Simulation summary

PBE+U gives Ca2VO3F [P4/nmm] a total magnetic moment per formula unit of 0.00 μB.
r²SCAN predicts that A15 V₃Co has a total magnetic moment per formula unit of 0.00 μB.